Simulation summary

Q: What does DFT-PBEsol give for Ru2Co3Ni2 in No. 160 (remark: not the ground state)?
A: The magnetic moment per formula unit is 5.20 μB.

Task: estimate the DFT (r2SCAN) result for PtZn4 in Cm.
Answer: magnetic moment per formula unit 0.00 μB

Q: What does DFT (r2SCAN) give for Mg31TlGe16 in No. 217?
A: The magnetic moment per formula unit is 0.00 μB.

Task: estimate the DFT (LDA) result for FeAuF6 in No. 148.
Answer: magnetic moment per formula unit 3.00 μB

Task: estimate the DFT-PBE result for Cu2SeSO8 in No. 38 (remark: another spin order may be lower).
Answer: magnetic moment per formula unit 2.00 μB

Q: What does DFT (r2SCAN) give for KCrS in No. 129?
A: The magnetic moment per formula unit is 0.00 μB.

Task: estimate the DFT-PBEsol result for Ti3Co2Ni2Zn in No. 8.
Answer: magnetic moment per formula unit 0.33 μB

Q: What does AM05 give for GdRh in No. 221?
A: The magnetic moment per formula unit is 7.0 μB.

Q: What does DFT (r2SCAN) give for Ti4VGe3 in P-31m?
A: The magnetic moment per formula unit is 0.54 μB.

Task: estimate the DFT (r2SCAN) result for Li4NiSn in No. 191.
Answer: magnetic moment per formula unit 0.00 μB

Task: estimate the DFT (r2SCAN) result for Li2SbAs in No. 19.
Answer: magnetic moment per formula unit 0.00 μB

Q: What does DFT (r2SCAN) give for Ta5VC6 in C2/m?
A: The magnetic moment per formula unit is 0.00 μB.

Q: What does r²SCAN+rVV10 give for RaS·8H2O in No. 38?
A: The magnetic moment per formula unit is 0.00 μB.

Task: estimate the DFT (r2SCAN) result for Sn3Ge2 in No. 141.
Answer: magnetic moment per formula unit 0.00 μB

Task: estimate the LAK result for Nb2WCrN4 in No. 38 (remark: another spin order may be lower).
Answer: magnetic moment per formula unit 1.92 μB

Q: What does DFT-PBE give for CsAg in No. 134?
A: The magnetic moment per formula unit is 0.00 μB.

Q: What does optB86b-vdW give for Nb2PtTe6 in No. 12?
A: The magnetic moment per formula unit is 0.00 μB.

Task: estimate the HSE06+D3 result for CaSi2 in No. 194.
Answer: magnetic moment per formula unit 0.00 μB

Q: What does r²SCAN+rVV10 give for MgSnGeTe3 in No. 156?
A: The magnetic moment per formula unit is 0.00 μB.

Q: What does DFT (r2SCAN) give for Os4Ir2B5 in No. 194?
A: The magnetic moment per formula unit is 0.00 μB.

Q: What does HSEsol give for beta-MnS in No. 216?
A: The magnetic moment per formula unit is 0.00 μB.

Task: estimate the DFT (r2SCAN) result for Lu4Bi2Mg5Ge5O24 in No. 122.
Answer: magnetic moment per formula unit 0.00 μB

Task: estimate the r²SCAN+rVV10 result for La3SbAs in Pnma.
Answer: magnetic moment per formula unit 0.00 μB

Q: What does DFT-PBE give for Co3NiIn2 in Amm2 (remark: another spin order may be lower)?
A: The magnetic moment per formula unit is 4.02 μB.